DFT results

r2SCAN predicts that monoclinic RaLu2F8 (C2/m, monoclinic) has a single-crystal elastic constant C44 of 41.2 GPa, a single-crystal elastic constant C55 of 46.9 GPa, a single-crystal elastic constant C66 of 23.9 GPa, a single-crystal elastic constant C15 of 0.0 GPa, a single-crystal elastic constant C25 of -16.4 GPa and a single-crystal elastic constant C35 of -15.9 GPa.